Compound	Space group	Method	Result
Ra4TiO6	I4/mmm	r²SCANh	conventional cell volume (22 atoms) 414.0 Å³
hexagonal Mg3Pt2ZnGa3	P-62m	PBEsol	conventional cell volume 144.6 Å³; number of formula units Z 1
orthorhombic CdCo2O4 (cadmium cobaltite)	Pmmn	r²SCAN+rVV10	conventional cell volume (28 atoms) 292.6 Å³
hcp lithium	P63/mmc	MEAM (force field)	conventional cell volume 42.52 Å³; number of atoms in the cell 2; volume per atom 21.26 Å³
hexagonal Y2AlN3	P63mc	optB88-vdW	conventional cell volume 188.2 Å³; number of formula units Z 2
orthorhombic ScAlSi	Cmcm	r²SCAN-L	conventional cell volume (Z = 4) 204.2 Å³
Ti2AgN	Pmmn	r2SCAN	conventional cell volume 107.4 Å³; number of atoms in the cell 8
monoclinic TlAgPSe3	P21/c	r²SCAN+rVV10	conventional cell volume (Z = 8) 1229 Å³; volume per atom 25.61 Å³
tetragonal Sr5Zn2Ga	I4/mcm	r2SCAN	conventional cell volume 1136 Å³; number of atoms in the cell 32
orthorhombic Ni4AuCuSn2	Amm2	r2SCAN	conventional cell volume (Z = 2) 221.6 Å³; volume per atom 13.85 Å³
tetragonal KLiBi2Al2Ta2O12	I4mm	PBE	conventional cell volume 489.1 Å³; number of formula units Z 2
hexagonal Ta2Nb3B4N3	P-6m2	r2SCAN	conventional cell volume 119.6 Å³; number of formula units Z 1; volume per atom 9.970 Å³
CsCuNpSe3	Cmcm	r²SCAN+rVV10	conventional cell volume 690.5 Å³; number of formula units Z 4; volume per atom 28.77 Å³
monoclinic Sc3As2Se	C2/c	MACE-MPA-0 (machine-learned potential)	conventional cell volume 493.3 Å³; number of atoms in the cell 24
trigonal ordered Ga0.5Al0.5N	P3m1	LDA	conventional cell volume (4 atoms) 42.80 Å³; volume per atom 10.70 Å³
rhombohedral CoAgCu2	R3m	EAM (force field)	conventional cell volume (hexagonal axes) 159.5 Å³; number of formula units Z 3
monoclinic Rb2GdGaSi4O12	C2/c	r2SCAN	conventional cell volume 2467 Å³; number of formula units Z 8
Pt8Zr	I4/mmm	HISS	conventional cell volume 277.9 Å³; number of formula units Z 2
Mg2Zn2SeTe3	P-4m2	r2SCAN	conventional cell volume 235.6 Å³; number of formula units Z 1
tetragonal Mg4Pd3In	P4/mmm	PBEsol	conventional cell volume (8 atoms) 135.1 Å³
phenacite-type germanium nitride	-	PBEsol	conventional cell volume 173.4 Å³; number of formula units Z 2
rhombohedral NaBiS2 (sodium bismuth sulfide)	R-3m	LDA	conventional cell volume (hexagonal axes) 273.5 Å³; number of formula units Z 3
tetragonal LiMn2AgAs2	P4/nmm	r2SCAN	conventional cell volume (12 atoms) 224.6 Å³; volume per atom 18.72 Å³
Ba3BeO3Te	P63/mmc	PBE	conventional cell volume 415.8 Å³; number of atoms in the cell 16
trigonal Nb10Pb7	P-31m	HISS	conventional cell volume 350.3 Å³; number of formula units Z 1; volume per atom 20.60 Å³
triclinic Pt2SnVSe6	P1	r²SCAN+rVV10	conventional cell volume 642.9 Å³; number of formula units Z 3; volume per atom 21.43 Å³
HfPd5	P-62m	r2SCAN	conventional cell volume 93.36 Å³; number of atoms in the cell 6
NiSi	P63/mmc	GFN1-xTB (tight binding)	conventional cell volume (Z = 2) 56.67 Å³
monoclinic Ni31MnO32	P2/m	r²SCAN+U	conventional cell volume (64 atoms) 588.8 Å³
brookite titanium dioxide	-	r2SCAN	conventional cell volume 257.3 Å³; number of formula units Z 8
monoclinic SbP3Se6	P21/m	rev-vdW-DF2	conventional cell volume 482.4 Å³; number of formula units Z 2
Ir4Ag3	I4/mmm	r2SCAN	conventional cell volume (14 atoms) 217.4 Å³